Computed values

r²SCAN shifted to the HSE06 gap predicts that K3La3ZrO8 (potassium lanthanum zirconium oxide) [No. 166] has a refractive index at 589 nm (across c) of 1.90 and a refractive index at 589 nm (along c) of 1.77.

r2SCAN predicts that MgIrB (magnesium iridium boride) [No. 187] has an interband ε2 (0.5 eV) of 2.1, an interband ε2 (0.75 eV) of 64, an interband ε2 (1 eV) of 26, an interband ε2 (1.25 eV) of 9.7, an interband ε2 (1.5 eV) of 5.2 and an interband ε2 (2 eV) of 2.7.

r2SCAN predicts that a-Ni0.63Zr0.37 (remark: a learned potential made the glass; this method failed its lab check) has a total thermal conductivity (600 K) of 9.37 W/(m K).

rVV10 predicts that Bi2Y2Te3S3 [Pm] has an electron effective mass of 0.37 m_e.

r2SCAN gives CaCu2SiSe4 [No. 121] a density of 4.596 g/cm³, a mean distance to the nearest neighbour of 2.397 Å, a lattice constant a of 6.155 Å, a lattice constant c of 9.750 Å and a mean distance from the Se site to its 3 nearest neighbours of 2.395 Å.

r²SCAN+rVV10 gives C2H4CdN8O2 [No. 2] an energy above hull of 214 meV/atom, a cohesive energy of 4.36 eV/atom and a density of 2.78 g/cm³.

HSE06 gives Ba2YZrO6 (barium yttrium zirconium oxide) [No. 225] a calculated band gap of 0.00 eV.

r²SCAN+U predicts that Sr2Co(SeO3)2Cl2 [No. 14] has a magnetic moment of 0.00 μB/atom.